First-principles data

## Ti2AuIn (I4/mmm)
PBEsol results
cell volume V: 138.1 Å³
number of atoms in the cell: 8
volume per atom: 17.26 Å³

## MgVN2 (P21/c)
r2SCAN+rVV10 results
conventional cell volume: 196.6 Å³
number of atoms in the cell: 16
volume per atom: 12.29 Å³

## NiAs-type NiBi (P63/mmc)
PBEsol results
volume of the conventional unit cell (Z = 2): 75.45 Å³

## CaGaIrZn (R3m, no. 160)
PET-OMAD-S (machine-learned potential) results
volume of the conventional unit cell (hexagonal axes): 243.9 Å³
number of formula units Z: 3
volume per atom: 20.33 Å³

## dicalcium ruthenate (Ca$_2$RuO$_4$) (P2$_1$/c, no. 14)
r2SCAN results
unit cell volume: 175.7 Å³
number of atoms in the cell: 14
volume per atom: 12.55 Å³

## RaBaO2 (Pmmn)
r2SCAN results
unit cell volume: 179.2 Å³
number of atoms in the cell: 8

## NiAs-type titanium monoselenide
revPBE results
conventional cell volume (4 atoms): 70.16 Å³
volume per atom: 17.54 Å³

## CdCs$_4$P$_2$ (R-3m, no. 166)
r2SCAN results
volume of the unit cell (hexagonal axes): 959.7 Å³
number of atoms in the cell: 21

## PbCl2-type stannous chloride
AM05 results
volume of the conventional unit cell (Z = 4): 313.6 Å³
volume per atom: 26.13 Å³

## Cd$_3$S$_2$Se$_2$Zn (Fmm2, no. 42)
PBE results
volume of the unit cell: 839.8 Å³
number of formula units Z: 4

## InPd$_3$Sr$_3$ (Cmcm, no. 63)
r2SCAN results
volume of the conventional unit cell: 740.9 Å³
number of formula units Z: 4

## CaTl$_3$ (Pm-3m, no. 221)
PBEsol results
unit cell volume (Z = 1): 108.1 Å³

## B$_4$Ir$_4$K (P4$_2$/n, no. 86)
r2SCAN results
unit cell volume (18 atoms): 232.0 Å³

## C15 HfNi$_2$
r2SCAN results
volume of the conventional unit cell: 322.4 Å³
number of atoms in the cell: 24
volume per atom: 13.43 Å³

## BSi2Sb (I-42d)
r2SCAN results
unit cell volume (16 atoms): 296.3 Å³

## Fe$_4$TiZr (P-3m1, no. 164)
PBE results
cell volume V (12 atoms): 163.8 Å³
volume per atom: 13.65 Å³

## C$_2$MoTi (P4/mmm, no. 123)
MACE-MPA-0 (machine-learned potential) results
unit cell volume (Z = 1): 41.14 Å³
volume per atom: 10.28 Å³

## Ge$_3$Nb$_5$Ti (R3, no. 146)
MS1 results
cell volume V (hexagonal axes, Z = 3): 483.0 Å³
volume per atom: 17.89 Å³

## Co$_4$Fe$_5$Pt (P4/mmm, no. 123)
PBEsol results
volume of the unit cell: 114.5 Å³
number of formula units Z: 1

## Ge$_2$Mo$_3$SiTi$_3$ (P-62m, no. 189)
r2SCAN-L results
cell volume V: 139.7 Å³
number of atoms in the cell: 9
volume per atom: 15.52 Å³

## C$_2$KPtRb (P3m1, no. 156)
LDA results
cell volume: 115.8 Å³
number of atoms in the cell: 5
volume per atom: 23.16 Å³

## MoN$_2$Ta (P-3m1, no. 164)
BLYP results
unit cell volume (Z = 1): 43.82 Å³

## B2 ReTi
LDA results
unit-cell volume (Z = 1): 28.62 Å³

## high-temperature clinoenstatite (magnesium metasilicate) (C2/c, no. 15)
PET-MAD-S 1.6 (machine-learned potential) results
unit cell volume: 430.5 Å³
number of formula units Z: 8